Simulation summary

Q: What does r²SCAN give for trigonal IrInScO6 (P-31c)?
A: The rms atomic displacement of scandium per Cartesian direction at 0 K is 0.043 Å, the rms atomic displacement of indium per Cartesian direction at 0 K is 0.033 Å, the rms atomic displacement of iridium per Cartesian direction at 0 K is 0.026 Å and the rms atomic displacement of oxygen per Cartesian direction at 0 K is 0.054 Å.

Q: What does r²SCAN give for Zn3CrN4 (Pmn21)?
A: The rms atomic displacement of zinc per Cartesian direction at 0 K is 0.042 Å, the rms atomic displacement of chromium per Cartesian direction at 0 K is 0.034 Å and the rms atomic displacement of nitrogen per Cartesian direction at 0 K is 0.052 Å.

Q: What does r²SCAN give for CsCl-type CoFe?
A: The rms atomic displacement of iron per Cartesian direction at 0 K is 0.037 Å and the rms atomic displacement of cobalt per Cartesian direction at 0 K is 0.036 Å.

Q: What does r2SCAN+rVV10 give for monoclinic Ba2SiTe2Se2 (P2_1/m)?
A: The rms atomic displacement of barium per Cartesian direction at 0 K is 0.043 Å, the rms atomic displacement of silicon per Cartesian direction at 0 K is 0.050 Å, the rms atomic displacement of tellurium per Cartesian direction at 0 K is 0.045 Å and the rms atomic displacement of selenium per Cartesian direction at 0 K is 0.046 Å.

Q: What does r²SCAN give for Cu3SbSe4 (I-42m)?
A: The rms atomic displacement of copper per Cartesian direction at 0 K is 0.053 Å, the rms atomic displacement of antimony per Cartesian direction at 0 K is 0.039 Å and the rms atomic displacement of selenium per Cartesian direction at 0 K is 0.044 Å.